Computed values

## copper indium disulfide (R3m, no. 160)
PBEsol results
unit cell volume (hexagonal axes): 249.1 Å³
number of atoms in the cell: 12
volume per atom: 20.76 Å³

## intermetallic TiW4 (I4/m, no. 87)
PBEsol results
unit cell volume (Z = 2): 155.7 Å³
volume per atom: 15.57 Å³